DFT results

Crystal	Space group	System	Theory	Remark	Result
intermetallic TaRu7	#187	evaluated at temperature T = 300 K	r²SCAN	metallic, and in good metals electrons carry most of the heat; the lattice part leaves out scattering by electrons, so may be too high	electronic heat conductivity λ_e at 300 K by the Wiedemann–Franz–Lorenz law 31 W/(m·K); lattice contribution to the thermal conductivity 13 W/(m·K); lattice contribution to thermal conductivity in the isotopically pure limit 15 W/(m·K); κ_L at 100 nm grain size 9.2 W/(m·K); thermal diffusivity due to phonons 4.6 mm²/s; ρc_v 2.78 MJ/(m³ K); heat-capacity-weighted relative anharmonic linewidth (% of phonon frequency) 0.33
Y2IrGa3	Cm	-	r²SCAN	metallic, and in good metals electrons carry most of the heat	electronic contribution to the thermal conductivity (WF law, PBEsol, 300 K) 16 W/(m·K); ratio of bulk to shear moduli (K/G) 2.12; longitudinal sound velocity 4.41 km/s; transverse speed of sound 2.37 km/s; Debye sound velocity v_D 2.65 km/s; Debye temperature 292 K; minimum lattice thermal conductivity κ_min 0.70 W/(m·K)
intermetallic NdNi2In	#51	-	r²SCAN	metallic, and in good metals electrons carry most of the heat	electronic heat conductivity λ_e at 300 K by the Wiedemann–Franz–Lorenz law 30 W/(m·K); ratio of bulk to shear moduli (K/G) 2.40; longitudinal sound velocity 4.10 km/s; transverse speed of sound 2.12 km/s; Debye sound velocity v_D 2.37 km/s; Debye temperature 267 K; minimum lattice thermal conductivity κ_min 0.66 W/(m·K)
yttrium gallium silicide (Y2Ga3Si)	#25	-	r²SCAN	metallic, and in good metals electrons carry most of the heat	electronic heat conductivity λ_e at 300 K by the Wiedemann–Franz–Lorenz law 21 W/(m·K); ratio of bulk to shear moduli (K/G) 1.33; longitudinal sound velocity 5.57 km/s; transverse speed of sound 3.42 km/s; Debye sound velocity v_D 3.77 km/s; Debye temperature 412 K; minimum lattice thermal conductivity κ_min 0.93 W/(m·K)
In2Ti5N3	R-3m	-	r²SCAN	metallic, and in good metals electrons carry most of the heat	electronic heat conductivity λ_e at 300 K by the Wiedemann–Franz–Lorenz law 12 W/(m·K); ratio of bulk to shear moduli (K/G) 1.54; longitudinal sound velocity 6.97 km/s; transverse speed of sound 4.11 km/s; Debye sound velocity v_D 4.56 km/s; Debye temperature 572 K; minimum lattice thermal conductivity κ_min 1.5 W/(m·K)
intermetallic Mg4Ag2Au	#166	-	r²SCAN	metallic, and in good metals electrons carry most of the heat	electronic heat conductivity λ_e at 300 K by the Wiedemann–Franz–Lorenz law 110 W/(m·K); ratio of bulk to shear moduli (K/G) 1.91; longitudinal sound velocity 4.09 km/s; transverse speed of sound 2.27 km/s; Debye sound velocity v_D 2.53 km/s; Debye temperature 279 K; minimum lattice thermal conductivity κ_min 0.66 W/(m·K)
scandium vanadium carbide (Sc2VC2)	#15	-	r²SCAN	metallic, and in good metals electrons carry most of the heat	electronic heat conductivity λ_e at 300 K by the Wiedemann–Franz–Lorenz law 19 W/(m·K); ratio of bulk to shear moduli (K/G) 1.35; longitudinal sound velocity 8.33 km/s; transverse speed of sound 5.09 km/s; Debye sound velocity v_D 5.62 km/s; Debye temperature 702 K; minimum lattice thermal conductivity κ_min 1.8 W/(m·K)
hafnium carbide (Hf2C)	#164	-	r²SCAN	metallic, and in good metals electrons carry most of the heat	electronic heat conductivity λ_e at 300 K by the Wiedemann–Franz–Lorenz law 28 W/(m·K); ratio of bulk to shear moduli (K/G) 2.25; longitudinal sound velocity 4.34 km/s; transverse speed of sound 2.29 km/s; Debye sound velocity v_D 2.56 km/s; Debye temperature 300 K; minimum lattice thermal conductivity κ_min 0.77 W/(m·K)
niobium palladium silicide (NbPdSi)	#62	-	r²SCAN	metallic, and in good metals electrons carry most of the heat	electronic heat conductivity λ_e at 300 K by the Wiedemann–Franz–Lorenz law 9.5 W/(m·K); ratio of bulk to shear moduli (K/G) 2.34; longitudinal sound velocity 6.26 km/s; transverse speed of sound 3.27 km/s; Debye sound velocity v_D 3.66 km/s; Debye temperature 441 K; minimum lattice thermal conductivity κ_min 1.2 W/(m·K)
intermetallic BaGa3Al4	#123	-	r²SCAN	metallic, and in good metals electrons carry most of the heat	electronic heat conductivity λ_e at 300 K by the Wiedemann–Franz–Lorenz law 41 W/(m·K); ratio of bulk to shear moduli (K/G) 1.29; longitudinal sound velocity 5.28 km/s; transverse speed of sound 3.26 km/s; Debye sound velocity v_D 3.60 km/s; Debye temperature 388 K; minimum lattice thermal conductivity κ_min 0.86 W/(m·K)
alpha-thorium dicarbide	-	-	r²SCAN	metallic, and in good metals electrons carry most of the heat	electronic heat conductivity λ_e at 300 K by the Wiedemann–Franz–Lorenz law 67 W/(m·K); ratio of bulk to shear moduli (K/G) 2.39; longitudinal sound velocity 4.62 km/s; transverse speed of sound 2.39 km/s; Debye sound velocity v_D 2.68 km/s; Debye temperature 319 K; minimum lattice thermal conductivity κ_min 0.84 W/(m·K)
intermetallic LaYNi4Ga2	#187	-	r²SCAN	metallic, and in good metals electrons carry most of the heat	electronic heat conductivity λ_e at 300 K by the Wiedemann–Franz–Lorenz law 34 W/(m·K); ratio of bulk to shear moduli (K/G) 2.58; longitudinal sound velocity 4.45 km/s; transverse speed of sound 2.25 km/s; Debye sound velocity v_D 2.52 km/s; Debye temperature 290 K; minimum lattice thermal conductivity κ_min 0.74 W/(m·K)